DFT results

| Compound | Symmetry | System | Method | Result |
|---|---|---|---|---|
| tetragonal Mo3Cu2 | I4/mmm | - | hybrid DFT (HSE06) | lowest optical phonon at the zone centre (negative if imaginary) 129.1 cm⁻¹ |
| monoclinic Ag6Al | C2/m | - | DFT (r2SCAN) | lowest optical phonon at the zone centre (negative if imaginary) 61.50 cm⁻¹ |
| Ag2Al2SSe3 | C2 | +3.6% uniaxial strain along [100] | DFT-PBEsol | lowest optical phonon at the zone centre (negative if imaginary) 27.63 cm⁻¹ |
| rhombohedral Ca2Rh3As | R-3m | (0001) plane strained biaxially by +1%, remaining dimensions unchanged | DFT (r2SCAN) | lowest optical phonon at the zone centre (negative if imaginary) 81.11 cm⁻¹ |
| orthorhombic CsAgO2 | Pmmm | - | DFT (LDA) | lowest optical phonon at the zone centre (negative if imaginary) 63.25 cm⁻¹ |
| MoAl7 | P2/m | - | DFT-PBEsol | lowest optical phonon at the zone centre (negative if imaginary) 99.91 cm⁻¹; electrons' mean free path at 300 K 5.635 nm |
| rhombohedral V3GaO6 | R3 | at the lattice parameters of ScV3O6 | DFT-PBEsol | lowest optical phonon at the zone centre (negative if imaginary) 144.8 cm⁻¹ |
| tetragonal CaMo2O4 | I41/amd | uniaxial strain ε = +3.6% along [100] | hybrid DFT (HSE06) | lowest optical phonon at the zone centre (negative if imaginary) -110.6 cm⁻¹ |
| monoclinic Ba2MgCaSe4 | P2/m | - | SevenNet-l3i5 (machine-learned potential) | lowest optical phonon at the zone centre (negative if imaginary) 49.93 cm⁻¹ |
| hexagonal SiSe2 | P63mc | - | r²SCAN+rVV10 | lowest optical phonon at the zone centre (negative if imaginary) 24.17 cm⁻¹ |
| monoclinic ordered Sn0.75Si0.25O2 | C2/m | - | DFT-PBEsol | lowest optical phonon at the zone centre (negative if imaginary) 116.0 cm⁻¹; mean lattice thermal conductivity at 300 K 18.25 W/(m K); mean lattice thermal conductivity at 300 K with a single isotope of each element 18.78 W/(m K) |
| cubic PbBr2 | Fm-3m | - | PET-OMAD-S (machine-learned potential) | lowest optical phonon at the zone centre (negative if imaginary) 50.22 cm⁻¹ |
| InP | - | biaxially strained by +2% in the (110) plane | DFT-PBEsol | lowest optical phonon at the zone centre (negative if imaginary) 279.9 cm⁻¹ |
| tetragonal LaIrGe | P4/nmm | - | DFT-PBEsol | lowest optical phonon at the zone centre (negative if imaginary) 97.19 cm⁻¹ |
| orthorhombic HfGe2 | Cmcm | biaxially strained by -1.5% in the (010) plane | DFT-PBEsol | lowest optical phonon at the zone centre (negative if imaginary) 82.65 cm⁻¹ |
| trigonal Nb3Mo3Al2C4 | P3m1 | - | DFT-PBEsol | lowest optical phonon at the zone centre (negative if imaginary) 59.48 cm⁻¹ |
| ZrAuAg2 | I-4m2 | - | PET-OMAD-S (machine-learned potential) | lowest optical phonon at the zone centre (negative if imaginary) 103.3 cm⁻¹ |
| hexagonal ZrCuSn | P-6m2 | - | PET-MAD-S 1.6 (machine-learned potential) | lowest optical phonon at the zone centre (negative if imaginary) 66.84 cm⁻¹ |
| rhombohedral PbB2HfO6 | R-3 | - | MACE-MPA-0 (machine-learned potential) | lowest optical phonon at the zone centre (negative if imaginary) 61.45 cm⁻¹ |
| orthorhombic Zn3MoN4 | Pmn21 | biaxially strained by -1% in the (001) plane | DFT-PBEsol | lowest optical phonon at the zone centre (negative if imaginary) 103.9 cm⁻¹; mean electronic relative permittivity 7.835; long-wavelength refractive index (mean over directions) 2.799 |
| rhombohedral Mg4SnSe5 | R-3m | - | MACE-MPA-0 (machine-learned potential) | lowest optical phonon at the zone centre (negative if imaginary) 49.53 cm⁻¹ |
| rhombohedral Mg2Zn3Se4Te | R3m | - | DFT (r2SCAN) | lowest optical phonon at the zone centre (negative if imaginary) 29.21 cm⁻¹; mean lattice thermal conductivity at 300 K 7.784 W/(m K); lattice thermal conductivity across the c axis at 300 K 9.161 W/(m K); mean lattice thermal conductivity at 300 K with a single isotope of each element 8.167 W/(m K) |
| tetragonal HfPd6Cd | P4/mmm | - | DFT (r2SCAN) | lowest optical phonon at the zone centre (negative if imaginary) 87.84 cm⁻¹ |
| trigonal TiMoSi2C4 | P3m1 | under an applied pressure of 4 GPa | PET-OMat-S (machine-learned potential) | lowest optical phonon at the zone centre (negative if imaginary) 80.61 cm⁻¹ |